ordered AlAs₀.₅Sb₀.₅ (space group Pmn2₁, no. 31) (constrained to the Ga₂AsSb lattice) was studied in HISS+SOC, where its calculated band gap Eg equals 1.60 eV. A neutral fluorine interstitial defect (Fᵢ) in ordered Ba₀.₈Sr₀.₂Te (space group R3̄m, no. 166) (simulation box of 30 atoms) was studied in r²SCAN, where its maximum change in position of a host atom equals 0.365 angstrom. Rh₃P₂ (space group P4̄m2, no. 115) was studied in r²SCAN, where its compression modulus equals 222 GPa. BaEr₂CuO₅ (Er211) (space group Pnma, no. 62) was studied in r2SCAN+U, where its formation enthalpy equals -3.13 eV per atom. Within r²SCAN, SnAl₇Sr₂ (space group P4̄m2, no. 115) is found to have a 3p orbital population per Al atom (occupied states) of 2.4, a mean energy of the filled aluminum 3p states measured from the Fermi level of -3.24 eV, a 5s orbital population per Sn atom (occupied states) of 1.3, a mean energy of the filled tin 5s states measured from the Fermi level of -7.84 eV, a 5p orbital population per Sn atom (occupied states) of 2.8 and a mean energy of the filled tin 5p states measured from the Fermi level of -3.81 eV. Within r²SCAN, RhSr₂TeO₆ (space group C2/m, no. 12) is found to have a Vzz at the Sr nucleus of -6.80 ×10²¹ V/m², a Sr quadrupolar asymmetry parameter ηQ of 0.39, a magnitude of the Sr quadrupole coupling constant of 50.2 MHz, a highest Sr NQR frequency of 8.25 MHz, a Vzz at the Rh nucleus of -27.8 ×10²¹ V/m² and a Rh quadrupolar asymmetry parameter ηQ of 0.07. LaTaO4 (space group Cmc21) was studied in r²SCAN (remark: signs depend on the cell's orientation), where its Pockels coefficient r51 equals -12.8 pm/V, its Pockels coefficient r33 equals -9.04 pm/V, its Pockels coefficient r13 equals -4.37 pm/V, its Pockels coefficient r23 equals -2.26 pm/V and its Pockels coefficient r42 equals -0.37 pm/V. Within r²SCAN, Sn₃ZnNb₅ (space group P6₃/mcm, no. 193) is found to have an abs. cross section per particle volume (small sphere in water, 400–700 nm) of 15 μm²/μm³ and an abs. cross section per particle volume (small sphere in water, 700–1350 nm) of 5.2 μm²/μm³. Hg₂Na₂PoO₆ (space group C2/m, no. 12) was studied in r2SCAN shifted to the HSE06 gap, where its static refractive index n(0) equals 1.99, its electronic contribution to the dielectric constant equals 3.97, its optical constant n at 589 nm equals 2.07, its double refraction at long wavelengths equals 0.270, its 589 nm birefringence equals 0.287 and its Abbe no. equals 15. Within r²SCAN, ReRb₃F₈ (space group P6₃mc, no. 186) is found to have an average spin moment per Re atom including induced moments of 2 μ_B. Within r²SCAN, Zn₅Ni₂ (space group P4/mbm, no. 127) is found to have a product of resistivity and electron mean free path along the least favourable axis of 12.0 ×10⁻¹⁶ Ω m². InF₃ (indium(III) fluoride) (space group R3̄c, no. 167) (at T = 300 K) was studied in r²SCAN, where its phonon frequency below which 50% of the heat is carried equals 53 cm-1 and its phonon frequency below which 90% of the heat is carried equals 166 cm-1. The neutral oxygen vacancy (V_O) (site 2 of 3) in Ruddlesden-Popper Al₂Gd₂SrO₇ (pure-element reservoirs, 48-atom supercell) was studied in PBEsol, where its E_f equals 6.14 eV. Cl vacancy in TbAl3Cl12 (space group P3112) (site 6c at 0.01 0.18 0.51, in the growth that favours it most) was studied in r2SCAN+rVV10 with HSE06 band edges, where its formation energy E_f of the defect with charge +1 for a Fermi level at the top of the valence band equals -1.86 eV, its formation energy E_f of the defect with charge 0 for a Fermi level at the top of the valence band equals 1.73 eV and its formation energy E_f of the defect with charge -1 for a Fermi level at the top of the valence band equals 5.55 eV. AgPd₂La (space group Pmmn, no. 59) was studied in r²SCAN, where its optical reflectivity R at 450 nm equals 42 %, its optical reflectivity R at 550 nm equals 44 %, its optical reflectivity R at 633 nm equals 44 % and its optical reflectivity R at 650 nm equals 46 %. Within r²SCAN, CrTa₃ (space group Immm, no. 71) is found to have an imaginary part of the interband dielectric function at 3 eV of 19 and an imaginary part of the interband dielectric function at 5 eV of 14.